Computed values

| crystal | symmetry | theory | result | expt. |
|---|---|---|---|---|
| MnInCrSe3 | Cmcm | r²SCAN | isochoric heat capacity (50 K) 61.8 J/(mol K); isochoric heat capacity (100 K) 108.6 J/(mol K); isochoric heat capacity (200 K) 136.2 J/(mol K); isochoric heat capacity (298 K) 143.4 J/(mol K); isochoric heat capacity (600 K) 148.2 J/(mol K); isochoric heat capacity (1000 K) 148.8 J/(mol K) | - |
| MgNiSn4 | I4/mcm | r²SCAN | energy above hull 142 meV/atom; cohesive energy 3.23 eV/atom; states at Fermi level 0.36 per eV per atom; unenhanced Sommerfeld coefficient 5.04 mJ/(mol K²); density 6.88 g/cm³; formation energy with spin-orbit coupling 0.009 eV/atom | - |
| Ba6IrCu2 | Pnnm | r²SCAN | energy above hull 68 meV/atom; cohesive energy 3.09 eV/atom; states at Fermi level 0.54 per eV per atom; unenhanced Sommerfeld coefficient 11.52 mJ/(mol K²); density 4.61 g/cm³; formation energy with spin-orbit coupling -0.059 eV/atom | - |
| Ag5As | Cmmm | r²SCAN | energy above hull 62 meV/atom; cohesive energy 2.81 eV/atom; states at Fermi level 0.27 per eV per atom; unenhanced Sommerfeld coefficient 3.78 mJ/(mol K²); density 9.69 g/cm³ | - |
| La2ZnGa10 | I4/mmm | r²SCAN | energy above hull 8 meV/atom; cohesive energy 3.35 eV/atom; states at Fermi level 0.26 per eV per atom; unenhanced Sommerfeld coefficient 7.9 mJ/(mol K²); density 6.71 g/cm³ | - |
| Ca3Ni2Ga9 | Immm | r²SCAN | energy above hull 60 meV/atom; cohesive energy 3.41 eV/atom; states at Fermi level 0.35 per eV per atom; unenhanced Sommerfeld coefficient 11.3 mJ/(mol K²); density 5.81 g/cm³ | - |
| RbK(BH4)2 | R-3m | r²SCAN | isochoric heat capacity (50 K) 40 J/(mol K); isochoric heat capacity (100 K) 79 J/(mol K); isochoric heat capacity (200 K) 122 J/(mol K); isochoric heat capacity (298 K) 144 J/(mol K); isochoric heat capacity (600 K) 198 J/(mol K); isochoric heat capacity (1000 K) 241 J/(mol K) | - |
| V2Fe3Sn3 | Pmmm | PBEsol+DMFT | electronic heat capacity coefficient γ 127.44 mJ/(mol K²) | - |
| K(H3PO4)(H2PO4) | P21/c | r²SCAN | vibrational entropy (50 K) 35 J/(mol K); vibrational entropy (100 K) 90 J/(mol K); vibrational entropy (200 K) 176 J/(mol K); vibrational entropy (298 K) 246 J/(mol K); vibrational entropy (600 K) 419 J/(mol K); vibrational entropy (1000 K) 582 J/(mol K) | - |
| MgTaNi2 | Fm-3m | GGA-PBEsol | lowest optical phonon at the zone centre (negative if imaginary) 121.7 cm⁻¹; mean linear thermal expansion coefficient at 300 K 10.20 10⁻⁶/K; mean Grüneisen parameter at 300 K 1.804; heat capacity at constant pressure at 300 K 96.56 J/(mol K); entropy at 298.15 K 132.48 J/(mol K) | - |
| WMoCuPt | Pmmm | PBEsol+DMFT | electronic heat capacity coefficient γ 7.244 mJ/(mol K²) | - |
| rock-salt dysprosium monoselenide (DySe) | - | r²SCAN | energy above hull 0.0 meV/atom; states at Fermi level 0.47 per eV per atom; unenhanced Sommerfeld coefficient 2.20 mJ/(mol K²); density 8.52 g/cm³ | - |
| barium zirconium borate (BaZr(BO3)2) | R-3c | r²SCAN | vibrational entropy (50 K) 19 J/(mol K); vibrational entropy (100 K) 58 J/(mol K); vibrational entropy (200 K) 131 J/(mol K); vibrational entropy (298 K) 190 J/(mol K); vibrational entropy (600 K) 322 J/(mol K); vibrational entropy (1000 K) 437 J/(mol K) | - |
| Sc4PtCu3 | P4/mmm | r²SCAN | energy above hull 7 meV/atom; cohesive energy 4.74 eV/atom; states at Fermi level 0.66 per eV per atom; unenhanced Sommerfeld coefficient 12.40 mJ/(mol K²); density 6.85 g/cm³; formation energy with spin-orbit coupling -0.551 eV/atom | - |
| Ra2InZrO6 | Fm-3m | r²SCAN | energy above hull 54 meV/atom; cohesive energy 5.55 eV/atom; states at Fermi level 0.64 per eV per atom; unenhanced Sommerfeld coefficient 15.2 mJ/(mol K²); density 8.04 g/cm³; formation energy with spin-orbit coupling -2.737 eV/atom | - |
| YbNi3Ga2 | P6/mmm | r²SCAN | cohesive energy 4.12 eV/atom; states at Fermi level 0.90 per eV per atom; unenhanced Sommerfeld coefficient 12.66 mJ/(mol K²); density 9.26 g/cm³; formation energy with spin-orbit coupling -0.523 eV/atom | - |
| Ga3F8 | C2/c | r²SCAN, harmonic, at constant volume | harmonic heat capacity at 298 K by r2SCAN 226 J/(mol K) | - |
| Ag2Cu2AsO6 | C2/m | r²SCAN+U | energy above hull 59 meV/atom; states at Fermi level 0.41 per eV per atom; unenhanced Sommerfeld coefficient 10.6 mJ/(mol K²); density 6.44 g/cm³ | - |
| CoNiInSb | Pmma | PBEsol+DMFT | electronic heat capacity coefficient γ 27.244 mJ/(mol K²) | - |
| MoCr8 | I4/mmm | r²SCAN | energy above hull 59 meV/atom; cohesive energy 3.67 eV/atom; states at Fermi level 0.16 per eV per atom; unenhanced Sommerfeld coefficient 3.51 mJ/(mol K²); density 7.13 g/cm³ | - |
| Pt3In2 alloyed with Pb at 2 of 8 In positions | - | r²SCAN | volume change on forming from the elements -4.14 %; heat of formation -0.484 eV/atom; energy above competing phases 0.024 eV/atom | - |
| Ni2InSbO6 | R3 | r²SCAN+U | isochoric heat capacity (50 K) 21 J/(mol K); isochoric heat capacity (100 K) 70 J/(mol K); isochoric heat capacity (200 K) 148 J/(mol K); isochoric heat capacity (298 K) 190 J/(mol K); isochoric heat capacity (600 K) 231 J/(mol K); isochoric heat capacity (1000 K) 243 J/(mol K) | - |
| Ca2CuO3 | Immm | r²SCAN | vibrational entropy (50 K) 4.2 J/(mol K); vibrational entropy (100 K) 24.6 J/(mol K); vibrational entropy (200 K) 78.6 J/(mol K); vibrational entropy (298 K) 123.6 J/(mol K); vibrational entropy (600 K) 217.8 J/(mol K); vibrational entropy (1000 K) 291.6 J/(mol K) | - |
| barium magnesium fluoride (BaMgF4) | Cmc21 | r²SCAN | bulk modulus at 0 K 56 GPa; bulk modulus at 300 K 56 GPa; heat capacity at constant pressure at 300 K 132.6 J/(mol K); specific heat at 300 K 0.558 J/(g K) | bulk modulus 60.65 GPa (orthorhombic, 293 K, adiabatic, Hill average of single-crystal constants, ultrasonic pulse) |